{"compound": "Hf2Nb4Al3C3", "space_group": "C2/c, no. 15", "method": "DFT-r2SCAN", "calculated band gap with spin-orbit coupling [eV]": 0.00}
{"compound": "Sr4GaSn11O16", "space_group": "P1, no. 1", "method": "DFT-HSE06", "calculated band gap with spin-orbit coupling [eV]": 1.39, "density [g/cm³]": 5.54, "energy above competing phases [meV/atom]": 123}
{"compound": "Fr2Cu3CoF12", "space_group": "C2/m, no. 12", "method": "r²SCAN+U", "calculated band gap with spin-orbit coupling [eV]": 0.00}
{"compound": "MgRuSb", "space_group": "P4/nmm, no. 129", "method": "DFT-r2SCAN", "calculated band gap with spin-orbit coupling [eV]": 0.00}
{"compound": "CrCoIr6", "space_group": "P-6m2, no. 187", "method": "DFT-r2SCAN", "calculated band gap with spin-orbit coupling [eV]": 0.00}
{"compound": "Pt3B", "space_group": "P6322, no. 182", "method": "DFT-r2SCAN", "calculated band gap with spin-orbit coupling [eV]": 0.00}
{"compound": "Ca6Au2P", "space_group": "P21/c, no. 14", "method": "DFT-r2SCAN", "calculated band gap with spin-orbit coupling [eV]": 0.00}
{"compound": "La0.5Y0.5OF", "space_group": "P4/nmm, no. 129", "system": "random solid solution", "method": "DFT-HSE06", "calculated band gap with spin-orbit coupling [eV]": 6.27}
{"compound": "Mg2PtAl", "space_group": "P63/mmc", "method": "DFT-r2SCAN", "calculated band gap with spin-orbit coupling [eV]": 0.00}
{"compound": "LuAuGe", "space_group": "P63mc, no. 186", "method": "DFT-HSE06", "calculated band gap with spin-orbit coupling [eV]": 0.00}